compound, symmetry, system, theory, result
SnAl₄BaTe₈, C2, temperature: 300, "self-consistent phonons (a learned potential corrected by r2SCAN, on DFT's structure as the potential relaxed it when warm)", "vibrational free energy at 300 K from SCPH with an r2SCAN-corrected potential -48.6 meV per atom; SCPH phonon entropy Sph(300 K) from an ML potential with an r²SCAN correction 589 J/(mol K); degree of anharmonicity σ at 300 K from SCPH with a machine-learned potential corrected to r2SCAN, neglecting zero-point vibrations 0.25"
SnOs, P2₁3, temperature: 300, "self-consistent phonons (a learned potential corrected by r2SCAN, on DFT's structure as the potential relaxed it when warm)", "vibrational free energy at 300 K from SCPH with an r2SCAN-corrected potential -35.3 meV per atom; SCPH phonon entropy Sph(300 K) from an ML potential with an r²SCAN correction 75.4 J/(mol K); lowest temperature of dynamical stability from SCPH with an r2SCAN-corrected MLIP 0.0 K; degree of anharmonicity σ at 300 K from SCPH with a machine-learned potential corrected to r2SCAN, neglecting zero-point vibrations 0.19"